Calculated properties

When I41md TaAs(101) on P21/c SrBiO3(10-1) is calculated with r2SCAN+rVV10, the closest atomic contact across the interface is 1.91 Å and the interfacial dipole is 0.58 eV.
We ran PBEsol on Nb4SiC3 [P6_3/mmc] and found that its logarithmic average phonon frequency ω_log is 25.9 meV, its clean-limit London penetration depth is 59 nm, its superconducting coherence length in the clean limit is 52 nm, its relative width of the superconducting gap distribution on the Fermi surface is 24 % and its λ⟨ω²⟩ is 1011 meV².
When CrMnPt14 [P4/mmm] is calculated with r²SCAN, the spontaneous magnetization is 0.11 T and the degree of spin polarisation at the Fermi energy is -11 %.
As measured, Rh2O3 (R-3c) has an optical gap of 1.22 eV (Rh2O3-I, corundum, indirect, weak transition near 830 nm, reflectance). When corundum-type Rh2O3 is calculated with r2SCAN0, the calculated band gap is 3.68 eV.
We ran r²SCAN on Rb2WO4 [C2/m] and found that its electronic part of the relative permittivity (εel) is 2.54, its ionic dielectric constant ε_ion is 3.66, its n is 1.59, its birefringence is 0.012, its below-bandgap Fresnel reflectance is 0.052 and its electronic contribution to the polarizability is 11.6 Å³ per formula unit.
We ran r2SCAN + spin-orbit coupling on Pb3Te2Cl2 [C2/m] and found that its energy separation of the spin-split valence bands is 0.00 meV, its valence-band spin-splitting constant is 0.00 eV Å, its spin splitting ΔCB is 0.00 meV and its conduction-band spin-splitting coefficient α is 0.00 eV Å.
We ran r2SCAN+rVV10 with HSE06 band edges on substitutional N on the S site in P2S7 [P2_1/c] (at (0.03, 0.65, 0.82), Wyckoff 4e, for the growth condition that minimizes the defect's E_f) and found that its defect formation energy E^f for a mid-gap Fermi level is 1.75 eV.
When Sr2Pt3AgAs4 [P-4m2] is calculated with r²SCAN, the ρ × λ (worst axis) is 46.5 ×10⁻¹⁶ Ω m².
We ran LDA on Zr4MoN3 [P6_3/mmc] (remark: doubtful: it includes the strain energy of another functional's geometry) and found that its formation energy per atom is -1.50 eV/atom.
When Mn3Si5 [P-4n2] is calculated with r²SCAN, the magnetic moment per atom is 0.12 Bohr magnetons per atom.
We ran r²SCAN on YZr5In6 [Immm] and found that its magnetic moment per atom is 0.09 Bohr magnetons per atom.
We ran r2SCAN with HSE06 band edges on substitutional Cu on the Mg site in Cs4Mg3H10 [Cmce] (position 4a, x/a = 0, y/b = 0, z/c = 0) (remark: further charges may be stable) and found that its zero-phonon line (ZPL) for hole capture at q = -1 is 2.60 eV, its lattice relaxation energy for hole capture by the -1 charge state is 1.15 eV, its mean phonon energy Eph for capture of a hole by the -1 charge state is 77 meV, its classical activation energy for non-radiative capture of a hole by the defect with charge -1 is 0.46 eV, its emission peak energy for radiative hole capture in charge state -1 is 1.45 eV and its emission linewidth at 300 K for hole capture by the -1 charge state is 0.74 eV.
We ran PBEsol + spin-orbit coupling on ZrTaN [P4/nmm] and found that its plasma energy ħω_p along a is 5.5 eV and its ħω_p,c is 4.1 eV.
When ZnCrSiO5 [P-1] is calculated with r2SCAN+U (remark: has imaginary modes; may be too low, without LO-TO splitting), the maximum phonon frequency is 1022 cm⁻¹.
We ran r²SCAN on Y4AuO7 [C2/m] and found that its Y 4d partial density of states at the Fermi level per eV per Y atom is 0.005, its Au 5d partial density of states at the Fermi level per eV per Au atom is 0.21 and its O 2p partial density of states at the Fermi level per eV per O atom is 0.030.
We ran HSE06 on a Ga vacancy defect paired with substitutional S on the As site in GaAs and found that its (0/−) thermodynamic transition level above the valence band edge is 0.27 eV, its (0/−) thermodynamic transition level below the conduction band edge is 1.08 eV, its (−/2−) thermodynamic transition level above the valence band edge is 0.46 eV and its (−/2−) thermodynamic transition level below the conduction band edge is 0.88 eV.
When Ba4Fe2S4I5 [I4/m] is calculated with r2SCAN+rVV10, the Vzz at the Ba nucleus is -3.86 ×10²¹ V/m², the Ba-site field-gradient asymmetry parameter is 0.55, the modulus of the barium nuclear quadrupole coupling e²Qq/h is 22.0 MHz, the highest zero-field quadrupole resonance frequency of the Ba nuclei is 11.6 MHz, the Vzz at the Fe nucleus is 7.65 ×10²¹ V/m² and the Fe-site field-gradient asymmetry parameter is 0.54.
When BiScTe3 [R3m] (600 K) is calculated with r2SCAN+rVV10, the 50% quantile of the κL-weighted phonon frequency distribution for a 100 nm grain size is 36 cm⁻¹ and the 90% quantile of the κL-weighted phonon frequency distribution for a 100 nm grain size is 75 cm⁻¹.
When Na3NbS2Se2 [Fmm2] is calculated with r2SCANh, the calculated direct band gap is 2.394 eV.
When Al5PSb4 [I-4] (at p = 3 GPa) is calculated with HSE06 (remark: doubtful), the electron effective mass m* is 0.32 m_e.
When electrons in Ba5P4 [Cmce] is calculated with HSE06 + spin-orbit coupling, the Seebeck coefficient (1e+18 cm⁻³ doping, 300 K) is -704 μV/K, the Seebeck coefficient (1e+19 cm⁻³ doping, 300 K) is -506 μV/K, the Seebeck coefficient (1e+20 cm⁻³ doping, 300 K) is -310 μV/K and the Seebeck coefficient (1e+21 cm⁻³ doping, 300 K) is -127 μV/K.
We ran r²SCAN on LiInSiF6 [P312] and found that its energy offset between the first and second valence bands is 2.66 eV.
We ran HSE06 on K3Cu3P2 [R-3m] and found that its calculated direct band gap is 2.09 eV.
We ran r2SCAN+U on Ag2GaCrF8 [Cmmm] and found that its magnetic moment on the chromium atom is 2.38 μ_B.